First-principles data

r2SCAN meta-GGA gives rhombohedral MgAg6Ga8 [No. 148] an EFG V_zz (Mg) of 2.50 ×10²¹ V/m², an EFG asymmetry parameter η at the Mg site of 0.00, a magnitude of e²qQ/h at the Mg site of 12.0 MHz, a highest Mg NQR frequency of 3.61 MHz, an EFG V_zz (Ag) of -2.83 ×10²¹ V/m² and an EFG asymmetry parameter η at the Ag site of 0.90. r²SCAN+rVV10 gives rhombohedral Y8Si3AsTe4 [No. 166] an EFG V_zz (Si) of 0.31 ×10²¹ V/m², an EFG asymmetry parameter η at the Si site of 0.18, an EFG V_zz (As) of 0.99 ×10²¹ V/m², an EFG asymmetry parameter η at the As site of 0.00, a magnitude of e²qQ/h at the As site of 7.41 MHz and a highest As NQR frequency of 3.71 MHz. r2SCAN meta-GGA gives tetragonal YTi4Rh5 [No. 123] an EFG V_zz (Y) of -13.6 ×10²¹ V/m² and an EFG asymmetry parameter η at the Y site of 0.00. r²SCAN+rVV10 gives monoclinic C8HKN4O2 [No. 14] an EFG V_zz (K) of 0.33 ×10²¹ V/m², an EFG asymmetry parameter η at the K site of 0.82, a magnitude of e²qQ/h at the K site of 0.475 MHz, a highest K NQR frequency of 0.263 MHz, an EFG V_zz (H) of 3.29 ×10²¹ V/m² and an EFG asymmetry parameter η at the H site of 0.13. r²SCAN+U predicts that tetragonal Rb4CuZn3F12 [No. 139] has an EFG V_zz (Rb) of 0.49 ×10²¹ V/m², an EFG asymmetry parameter η at the Rb site of 0.59, a magnitude of e²qQ/h at the Rb site of 1.58 MHz, a highest Rb NQR frequency of 0.835 MHz, an EFG V_zz (Cu) of 29.0 ×10²¹ V/m² and an EFG asymmetry parameter η at the Cu site of 0.00. r2SCAN meta-GGA gives tetragonal Mg2AgAu3 [No. 123] an EFG V_zz (Mg) of 0.09 ×10²¹ V/m², an EFG asymmetry parameter η at the Mg site of 0.00, a magnitude of e²qQ/h at the Mg site of 0.411 MHz and a highest Mg NQR frequency of 0.123 MHz. r²SCAN+rVV10 gives tetragonal Sr4GeTe5 [No. 79] an EFG V_zz (Sr) of 1.11 ×10²¹ V/m², an EFG asymmetry parameter η at the Sr site of 0.65, a magnitude of e²qQ/h at the Sr site of 8.18 MHz, a highest Sr NQR frequency of 1.32 MHz, an EFG V_zz (Ge) of -8.86 ×10²¹ V/m² and an EFG asymmetry parameter η at the Ge site of 0.00. r2SCAN meta-GGA gives Mo2Ga [I4/mmm] an EFG V_zz (Mo) of -5.49 ×10²¹ V/m², an EFG asymmetry parameter η at the Mo site of 0.00, a magnitude of e²qQ/h at the Mo site of 2.92 MHz, a highest Mo NQR frequency of 0.876 MHz, an EFG V_zz (Ga) of -4.82 ×10²¹ V/m² and an EFG asymmetry parameter η at the Ga site of 0.00. r2SCAN meta-GGA gives cubic BaPd4F12 [No. 229] an EFG V_zz (Ba) of -1.19 ×10²¹ V/m², an EFG asymmetry parameter η at the Ba site of 0.00, a magnitude of e²qQ/h at the Ba site of 6.80 MHz, a highest Ba NQR frequency of 3.40 MHz, an EFG V_zz (F) of 22.5 ×10²¹ V/m² and an EFG asymmetry parameter η at the F site of 0.15. r²SCAN+U+rVV10 gives triclinic RbSn2VBr8 [No. 2] an EFG V_zz (V) of -7.72 ×10²¹ V/m², an EFG asymmetry parameter η at the V site of 0.13, a magnitude of e²qQ/h at the V site of 9.71 MHz and a highest V NQR frequency of 2.08 MHz. r²SCAN+U predicts that tetragonal AgCoPO4 [No. 82] has an EFG V_zz (P) of -0.068 ×10²¹ V/m², an EFG asymmetry parameter η at the P site of 0.00, an EFG V_zz (O) of 8.60 ×10²¹ V/m², an EFG asymmetry parameter η at the O site of 0.56, a magnitude of e²qQ/h at the O site of 5.32 MHz and a highest O NQR frequency of 1.51 MHz. r2SCAN meta-GGA predicts that triclinic Li2Ga3VO8 [No. 1] has an EFG V_zz (V) of -1.80 ×10²¹ V/m², an EFG asymmetry parameter η at the V site of 0.90, a magnitude of e²qQ/h at the V site of 2.26 MHz and a highest V NQR frequency of 0.443 MHz. r2SCAN meta-GGA predicts that tetragonal Ag4SiP8 [No. 88] has an EFG V_zz (Ag) of 6.85 ×10²¹ V/m², an EFG asymmetry parameter η at the Ag site of 0.36, an EFG V_zz (Si) of 0.187 ×10²¹ V/m² and an EFG asymmetry parameter η at the Si site of 0.00. r2SCAN meta-GGA predicts that RhAu2In2Bi2 [C2/m] has an EFG V_zz (Bi) of -40.3 ×10²¹ V/m², an EFG asymmetry parameter η at the Bi site of 0.32, a magnitude of e²qQ/h at the Bi site of 411 MHz and a highest Bi NQR frequency of 68.0 MHz. r2SCAN meta-GGA gives orthorhombic BaRhPt [No. 74] an EFG V_zz (Ba) of -0.76 ×10²¹ V/m², an EFG asymmetry parameter η at the Ba site of 0.75, a magnitude of e²qQ/h at the Ba site of 4.31 MHz, a highest Ba NQR frequency of 2.35 MHz, an EFG V_zz (Rh) of -6.50 ×10²¹ V/m² and an EFG asymmetry parameter η at the Rh site of 0.19. r²SCAN+rVV10 gives rhombohedral RbAg2Zn2Br7 [No. 155] an EFG V_zz (Rb) of -3.86 ×10²¹ V/m², an EFG asymmetry parameter η at the Rb site of 0.00, a magnitude of e²qQ/h at the Rb site of 12.4 MHz, a highest Rb NQR frequency of 6.22 MHz, an EFG V_zz (Ag) of 14.5 ×10²¹ V/m² and an EFG asymmetry parameter η at the Ag site of 0.00. r2SCAN meta-GGA gives V2IrC [R-3m] an EFG V_zz (V) of -0.04 ×10²¹ V/m², an EFG asymmetry parameter η at the V site of 0.00, an EFG V_zz (C) of 0.10 ×10²¹ V/m² and an EFG asymmetry parameter η at the C site of 0.00. r2SCAN meta-GGA predicts that cubic Ti3Al (trititanium aluminide) [No. 223] has an EFG V_zz (Ti) of 4.47 ×10²¹ V/m², an EFG asymmetry parameter η at the Ti site of 0.04, a magnitude of e²qQ/h at the Ti site of 26.7 MHz, a highest Ti NQR frequency of 5.72 MHz and an EFG V_zz (Al) of 0.02 ×10²¹ V/m². r²SCAN+U+rVV10 predicts that AgMnSbCl6 [P-31c] has an EFG V_zz (Sb) of 1.74 ×10²¹ V/m², an EFG asymmetry parameter η at the Sb site of 0.00, a magnitude of e²qQ/h at the Sb site of 22.8 MHz, a highest Sb NQR frequency of 6.83 MHz, an EFG V_zz (Cl) of -10.5 ×10²¹ V/m² and an EFG asymmetry parameter η at the Cl site of 0.68. r2SCAN meta-GGA predicts that Rb2Y4Cu4S9 [C2/m] has an EFG V_zz (Rb) of -3.14 ×10²¹ V/m², an EFG asymmetry parameter η at the Rb site of 0.70, a magnitude of e²qQ/h at the Rb site of 10.1 MHz and a highest Rb NQR frequency of 5.47 MHz. r2SCAN meta-GGA gives tetragonal Y2ZnGa8 [No. 123] an EFG V_zz (Y) of -0.94 ×10²¹ V/m², an EFG asymmetry parameter η at the Y site of 0.00, an EFG V_zz (Zn) of 0.05 ×10²¹ V/m², an EFG asymmetry parameter η at the Zn site of 0.00, a magnitude of e²qQ/h at the Zn site of 0.159 MHz and a highest Zn NQR frequency of 0.048 MHz. r2SCAN meta-GGA gives monoclinic RbK2Pb2F7 [No. 12] an EFG V_zz (Rb) of -6.39 ×10²¹ V/m², an EFG asymmetry parameter η at the Rb site of 0.18, a magnitude of e²qQ/h at the Rb site of 20.6 MHz, a highest Rb NQR frequency of 10.4 MHz, an EFG V_zz (K) of -3.47 ×10²¹ V/m² and an EFG asymmetry parameter η at the K site of 0.49. r2SCAN meta-GGA predicts that orthorhombic Ti2AuN [No. 63] has an EFG V_zz (N) of 0.78 ×10²¹ V/m², an EFG asymmetry parameter η at the N site of 0.39, a magnitude of e²qQ/h at the N site of 0.386 MHz and a highest N NQR frequency of 0.327 MHz. r2SCAN meta-GGA gives monoclinic Na4PbPd3O8 [No. 12] an EFG V_zz (Pb) of 22.5 ×10²¹ V/m² and an EFG asymmetry parameter η at the Pb site of 0.69.